First-principles data

According to rVV10, a 2D sheet of monoclinic MoSe4Ti (Cm) (2 layers) has a cleavage energy E_cl of 0.5 J/m^2.